Crystal & Symmetry & Theory & Result \\
\hline
Mn2O3F & C2 & r2SCAN+U & calculated whole band gap of the insulating spin 2.63 eV \\
barium metasilicate & C2/c, no. 15 & DFT (r2SCAN) & mean on site force constant (Ba) 105 N/m; mean on site force constant (Si) 737 N/m; mean on site force constant (O) 291 N/m \\
C$_{24}$H$_{28}$Co$_{2}$ & P$\bar{1}$, no. 2 & hybrid DFT (HSE06) & sizes of the largest moments within atomic spheres (Co) 0.85 μB \\
Be/BAs(001) Schottky contact & - & DFT (r2SCAN) & interface energy 1.72 J/m² \\